- GaS in C2/m: r2SCAN+D3(BJ) volume of the conventional unit cell 172.0 Å³, number of atoms in the cell 8
- Ru$_{4}$NiAl$_{3}$ in P4/mmm: MACE-MPA-0 (machine-learned potential) volume of the conventional unit cell (8 atoms) 106.2 Å³
- HfZrSn$_{2}$S$_{8}$ in Pm: PBE+D3(BJ) volume of the conventional unit cell 268.1 Å³, number of formula units Z 1, volume per atom 22.34 Å³
- CoNiSi$_{4}$ in R$\bar{3}$m: PET-OMat-S (machine-learned potential) volume of the conventional unit cell (hexagonal axes, Z = 3) 233.2 Å³, volume per atom 12.95 Å³
- Li$_{12}$O$_{5}$(O$_{2}$) in Cmmm: r2SCAN volume of the conventional unit cell (38 atoms) 319.2 Å³
- BaSrAgSb in F$\bar{4}$3m: r2SCAN volume of the conventional unit cell (Z = 4) 541.4 Å³
- ZrTiCo$_{2}$Sb$_{2}$ in P$\bar{4}$m2: r2SCAN+rVV10 volume of the conventional unit cell 105.2 Å³, number of formula units Z 1, volume per atom 17.54 Å³
- LiZrNiIn in P4/nmm: MACE-MPA-0 (machine-learned potential) volume of the conventional unit cell (8 atoms) 136.4 Å³
- BiCu2In3Te4 in I-4m2: HSE06 volume of the conventional unit cell 642.6 Å³, number of atoms in the cell 20
- Mg$_{3}$Sb$_{2}$ in P$\bar{3}$m1: PBE volume of the conventional unit cell (5 atoms) 135.2 Å³
- AuAg$_{2}$NiIn in R3m: PBEsol volume of the conventional unit cell (hexagonal axes, 15 atoms) 247.4 Å³
- Y$_{2}$Fe$_{3}$RhGe$_{4}$ in P$\bar{4}$m2: PBEsol volume of the conventional unit cell 159.1 Å³, number of formula units Z 1, volume per atom 15.91 Å³